Nb2RuAu in P4/mmm by DFT (r2SCAN) => energy above the hull (EAH) 49 meV/atom, cohesive energy 5.84 eV per atom, density of states at the Fermi energy 0.69 per eV per atom, γ_band 6.48 mJ/(mol K²), mass density 12.32 g/cm^3, heat of formation with spin-orbit effects included -0.227 eV per atom
La12YAl3 in P4/mmm by DFT (r2SCAN) => energy above the hull (EAH) 50 meV/atom, cohesive energy 4.02 eV per atom, density of states at the Fermi energy 1.23 per eV per atom, γ_band 46.4 mJ/(mol K²), mass density 5.90 g/cm^3
La2Pd3Al4Si in P-4m2 by DFT (r2SCAN) => energy above the hull (EAH) 91 meV/atom, cohesive energy 4.73 eV per atom, density of states at the Fermi energy 0.61 per eV per atom, γ_band 14.4 mJ/(mol K²), mass density 6.20 g/cm^3
Y2NbPt4Ge3 in P-4m2 by DFT (r2SCAN) => energy above the hull (EAH) 64 meV/atom, cohesive energy 5.84 eV per atom, density of states at the Fermi energy 0.57 per eV per atom, γ_band 13.4 mJ/(mol K²), mass density 11.27 g/cm^3, heat of formation with spin-orbit effects included -0.924 eV per atom